Simulation summary

Compound  Symmetry  Method  Result
Pt2B  P63/mmc  GGA-PBE  cell volume 78.00 Å³; number of formula units Z 2
Pt5Ag4  I4/mmm  GGA-PBEsol  cell volume 280.1 Å³; number of atoms in the cell 18; volume per atom 15.56 Å³
Na2ZnTiSSe3  No. 8  MACE-MPA-0+D3(BJ) (machine-learned potential)  cell volume (16 atoms) 379.1 Å³; volume per atom 23.69 Å³
Zn(CN)2  P-43m  HSE  cell volume (10 atoms) 208.5 Å³
CaZn2GaAl  No. 22  GGA-PBEsol  cell volume (Z = 4) 369.3 Å³; volume per atom 18.47 Å³
cubic perovskite barium zirconium oxide  -  GGA-PBEsol  cell volume (Z = 1) 74.56 Å³; volume per atom 14.91 Å³
SnSi2Ge  No. 44  PET-OMat-S (machine-learned potential)  cell volume 394.5 Å³; number of atoms in the cell 16
Mg3Zn4O7  No. 160  GGA-PBE  cell volume (hexagonal axes, Z = 3) 517.3 Å³
RbNaCoMnSe3  No. 36  r²SCAN  cell volume (Z = 4) 763.3 Å³
GeSi3  P2/m  SevenNet-0 (machine-learned potential)  cell volume 169.0 Å³; number of atoms in the cell 8
Hf4ZrS9Te  No. 156  DFT-LDA  cell volume (15 atoms) 320.8 Å³; volume per atom 21.38 Å³
MgNiP  No. 216  DFT-LDA  cell volume 165.6 Å³; number of atoms in the cell 12
Au4Ag5Sb3  No. 156  vdW-DF-cx  cell volume 235.1 Å³; number of atoms in the cell 12
ZrAu5Sb  No. 123  rev-vdW-DF2  cell volume (Z = 1) 145.5 Å³
BaCaSn2O6  No. 123  DFT-LDA  cell volume 130.3 Å³; number of atoms in the cell 10; volume per atom 13.03 Å³
CaMn3Ru3P4  No. 187  r²SCAN  cell volume 155.9 Å³; number of formula units Z 1
MgRh4Al3  No. 65  PET-MAD-S 1.6 (machine-learned potential)  cell volume (Z = 2) 216.3 Å³
Li2GeO3 (lithium metagermanate)  No. 36  SevenNet-l3i5 (machine-learned potential)  cell volume 266.3 Å³; number of formula units Z 4; volume per atom 11.10 Å³
CoNiV2P4  No. 164  SevenNet-l3i5 (machine-learned potential)  cell volume (Z = 1) 102.7 Å³
FePt4Ni4  No. 139  EAM (force field)  cell volume (Z = 2) 223.2 Å³
Rh3PtAl4  Pmmm  r²SCAN  cell volume 108.2 Å³; number of formula units Z 1; volume per atom 13.52 Å³
Ni2AuCuSn4  No. 164  r²SCAN+rVV10  cell volume 146.9 Å³; number of formula units Z 1
In3Ga2P5  No. 160  GFN1-xTB (tight binding)  cell volume (hexagonal axes) 738.2 Å³; number of atoms in the cell 30
Li2CAs2  No. 139  PET-OMat-S (machine-learned potential)  cell volume (Z = 2) 272.4 Å³; volume per atom 27.24 Å³
Ba2PI  No. 166  r²SCAN+rVV10  cell volume (hexagonal axes) 479.8 Å³; number of formula units Z 3
V3CrSe8  No. 166  rVV10  cell volume (hexagonal axes) 757.6 Å³; number of formula units Z 3; volume per atom 21.05 Å³
MoSSe  No. 187  DFT-LDA  cell volume (6 atoms) 108.4 Å³; volume per atom 18.06 Å³
Rb2OsF6  No. 225  SevenNet-l3i5 (machine-learned potential)  cell volume 672.4 Å³; number of formula units Z 4; volume per atom 18.68 Å³
Cs2K2AuCl3  No. 123  DFT-LDA  cell volume 279.3 Å³; number of atoms in the cell 8; volume per atom 34.92 Å³
InGa2N3  C2221  GGA-PBEsol  cell volume (24 atoms) 302.8 Å³
MnCo3Ni3B3  No. 186  r²SCAN  cell volume 186.6 Å³; number of formula units Z 2
Cr2S3Se  No. 156  r²SCAN+D3(BJ)  cell volume 101.2 Å³; number of formula units Z 1